Computed values

Crystal, Symmetry, Theory, Remark, Result
CdScMg2, I4/mmm, PET-OMat-S (machine-learned potential), -, unit cell volume (Z = 4) 353.8 Å³
selenium, P3121, PBE+D3(BJ), -, unit cell volume 73.30 Å³; number of atoms in the cell 3
D022 NbAl3, I4/mmm, PBE, -, unit cell volume 127.9 Å³; number of formula units Z 2
SnAlTi4C2, P-6m2, PET-OMat-S (machine-learned potential), -, unit cell volume (8 atoms) 116.3 Å³; volume per atom 14.54 Å³
ZnCs2ClI3, Immm, PET-OMat-S (machine-learned potential), -, unit cell volume 602.1 Å³; number of atoms in the cell 14
In6PN4Sb, P3m1, PET-MAD-S 1.6 (machine-learned potential), -, unit cell volume 237.6 Å³; number of atoms in the cell 12
Mo2WIr3AlGe2, Pm, SevenNet-0 (machine-learned potential), -, unit cell volume 139.7 Å³; number of formula units Z 1
Ga2CS, I-42d, r2SCAN, doubtful: two programs disagree under PBEsol, unit cell volume 252.4 Å³; number of atoms in the cell 16
Hg2Ti2HfC2, R-3m, r2SCAN, -, "unit cell volume (hexagonal axes, Z = 3) 318.8 Å³"
Pb4Se3S, P4/mmm, r²SCAN+rVV10, -, unit cell volume 226.2 Å³; number of formula units Z 1
BiCaBaF, P4/nmm, PBEsol, -, unit cell volume 237.2 Å³; number of atoms in the cell 8
BeHgS2, I-42d, r2SCAN, -, unit cell volume (Z = 4) 307.4 Å³
GaO, P63/mmc, r2SCAN, -, unit cell volume (8 atoms) 104.1 Å³
GaCuAu4, Cmmm, r2SCAN, -, unit cell volume (Z = 2) 193.6 Å³
Zn2MgP2, P63mc, r2SCAN, -, unit cell volume 193.9 Å³; number of formula units Z 2
Cu2HgGeSeS3, Cm, r2SCAN, -, unit cell volume (Z = 2) 330.7 Å³
Zn2Ni2Ge, P-3m1, r2SCAN, -, unit cell volume 67.20 Å³; number of formula units Z 1
Ti3GeN, Pm-3m, r2SCAN, -, unit cell volume 69.25 Å³; number of formula units Z 1; volume per atom 13.85 Å³
CuCo2S4, Fd-3m, r2SCAN, -, unit cell volume (56 atoms) 837.1 Å³
GaY2La, P4/mmm, PBEsol, -, unit cell volume 109.2 Å³; number of formula units Z 1; volume per atom 27.30 Å³
Al2PAs, P3m1, PBE+D3, -, unit cell volume 262.1 Å³; number of formula units Z 3; volume per atom 21.84 Å³
PZT 50/50, P4mm, MACE-MPA-0 (machine-learned potential), -, unit cell volume (10 atoms) 146.8 Å³
In2GeS5, P-1, r²SCAN+rVV10, -, unit cell volume (Z = 4) 709.4 Å³
Mo3ZrS7Te, Pm, rev-vdW-DF2, -, unit cell volume 236.2 Å³; number of formula units Z 1